Calculated properties

Within r²SCAN, YScAgAu (space group P4mm) is found to have a Re(ε) at 633 nm of -4.1 and an imaginary relative permittivity (2nk) at 633 nm of 7.5.

Within LDA, ZrSe3 (zirconium triselenide) (space group P21/m) is found to have a theoretical bandgap of 0.00 eV. When it is measured, the optical gap is 1.2 eV (ZrSe3 type, optical absorption).

Within r2SCAN with HSE06 band edges, La incorporated on the Sr sublattice in SrZnAsF (space group P4/nmm) (Δμ at the growth limit of lowest defect ΔHf) (remark: further charges may be stable) is found to have an E_form (EF at midgap) of 0.06 eV.

MgAuZn2 (space group I-4m2) was studied in TM, where its near-Fermi-level density of states (DOS, window half-width ≈ 0.2 eV) equals 0.247 states/eV per atom and its ⟨vF⟩ equals 10.78 10⁵ m/s.

Holes in the valence band of Mg2ZnO3 (space group P-3m1) was studied in r2SCAN + SOC, where its thermoelectric power at 600 K and a carrier density of 1e+18 cm⁻³ equals 810 uV/K, its thermoelectric power at 600 K and a carrier density of 1e+19 cm⁻³ equals 612 uV/K, its thermoelectric power at 600 K and a carrier density of 1e+20 cm⁻³ equals 416 uV/K and its thermoelectric power at 600 K and a carrier density of 1e+21 cm⁻³ equals 233 uV/K.

Ba3MnNb2O9 (barium manganese niobate) (space group P-3m1) was studied in r2SCAN + SOC, where its magnetocrystalline anisotropy energy per unit volume equals 0.0067 MJ/m³.

MgSe2O7 (space group P-1) was studied in r²SCAN, where its mean Mg Bader volume equals 4.7 Å^3, its mean Se Bader volume equals 8.5 Å^3 and its mean O Bader volume equals 16.9 Å^3.

Re2PS4I2 (space group P-1) was studied in vdW-DF-cx, where its V/N equals 27.5 Å³/atom.

Sr2Ag3Ge (space group Pmm2) was studied in r²SCAN (remark: metallic, and in good metals electrons carry most of the heat), where its ratio of bulk modulus to shear modulus equals 2.20, its longitudinal speed of sound equals 3.42 km/s, its shear sound velocity equals 1.82 km/s, its average acoustic velocity equals 2.03 km/s, its Debye temperature equals 204 K and its minimum lattice thermal conductivity equals 0.45 W m-1 K-1.

Na2SnGe2O6(OH)2 (space group P-1) was studied in r2SCAN shifted to the HSE06 gap, where its long-wavelength refractive index equals 1.67, its high-frequency dielectric constant equals 2.78, its RI at 589 nm equals 1.69, its optical birefringence (λ → ∞) equals 0.028, its birefringence at 589 nm equals 0.029 and its Abbe number equals 48.

amorphous Fe-B-Sc (13 at.% B and 13 at.% Sc, balance Fe) was studied in r²SCAN (remark: a learned potential made the glass), where its vibrational specific heat (harmonic, T = 500 K) equals 0.491 J/(g K) and its vibrational specific heat (harmonic, T = 600 K) equals 0.497 J/(g K).

Ni7AlAs2 (space group I4/mmm) was studied in r²SCAN, where its Drude plasma frequency equals 4.39 eV, its root-mean-square Fermi velocity equals 5.30 ×10⁵ m/s, its electrical resistivity times electron MFP equals 14.3 ×10⁻¹⁶ Ω m², its ωp,min equals 4.13 eV, its Drude plasma energy (maximum over directions) equals 4.86 eV and its resistivity–mean free path product along the best axis equals 12.6 ×10⁻¹⁶ Ω m².

Within HISS, Na2SiMoN4 (space group I-4) (+1.5% biaxial strain in the (001) plane) is found to have a theoretical bandgap of 4.06 eV.

NiCoRhO4 (space group P4122) (absolute temperature 600 K) was studied in r2SCAN+U, where its a-axis lattice thermal conductivity equals 8.3 W m-1 K-1, its lattice thermal conductivity along the b axis equals 8.3 W m-1 K-1 and its lattice thermal conductivity along [001] equals 7.9 W m-1 K-1.

NaBa4CuO4(CO3)2 (space group I-42m) was studied in r2SCAN + SOC, where its number density of carriers of each sign without doping at 900 K equals 3e+16 cm⁻³.

CuAg2Zn3 (space group P4/mmm) was studied in r²SCAN, where its ΔEf equals -0.05 eV atom⁻¹.